Task: estimate the EAM (force field) result for Ti4Co3Pd [C2/m].
Answer: unit cell volume 239.2 Å³, number of atoms in the cell 16 and volume per atom 14.95 Å³

Task: estimate the r2SCAN result for Zn2Cd2Se3Te [No. 6].
Answer: cell volume 217.4 Å³ and number of formula units Z 1

Q: What does r2SCAN give for MgO [Pa-3]?
A: The unit cell volume (Z = 8) is 177.8 Å³.

Q: What does PBEsol give for SiSn [Fm-3m]?
A: The unit cell volume is 173.7 Å³ and the number of formula units Z is 4.

Task: estimate the r2SCAN result for K2Ga2Sb2O7 [No. 147].
Answer: unit cell volume 235.2 Å³ and number of formula units Z 1

Task: estimate the r2SCAN result for ScAg3 [No. 59].
Answer: unit cell volume (Z = 2) 144.7 Å³

Q: What does revPBE give for BaCu2GeS4 [P3121]?
A: The cell volume (Z = 3) is 547.0 Å³ and the volume per atom is 22.79 Å³.

Task: estimate the PBEsol result for ordered Mg0.5Zn0.5O [No. 115].
Answer: cell volume (4 atoms) 47.28 Å³

Task: estimate the PET-OMAD-S+D3(BJ) (machine-learned potential) result for GaB7N8 [No. 44].
Answer: unit-cell volume 312.8 Å³, number of atoms in the cell 32 and volume per atom 9.776 Å³

Q: What does r2SCAN give for HfGaAl2 [Fmmm]?
A: The volume of the unit cell is 272.1 Å³ and the number of atoms in the cell is 16.

Q: What does PBEsol give for Sr2Cu2O3 [No. 12]?
A: The volume of the conventional unit cell is 250.7 Å³ and the number of atoms in the cell is 14.

Task: estimate the LDA result for AgCuSn2 [No. 99].
Answer: unit cell volume 77.40 Å³ and number of atoms in the cell 4

Q: What does HSE06 give for TaZnGaMg [No. 119]?
A: The unit cell volume is 132.3 Å³ and the number of atoms in the cell is 8.

Task: estimate the HSE06 result for KAuO [No. 74].
Answer: unit cell volume 369.1 Å³ and number of atoms in the cell 12

Q: What does PBEsol give for SrWS4 [No. 88]?
A: The volume of the conventional unit cell (Z = 4) is 608.5 Å³.

Q: What does HSE06 give for beta-MgSO4?
A: The unit cell volume is 276.5 Å³ and the number of atoms in the cell is 24.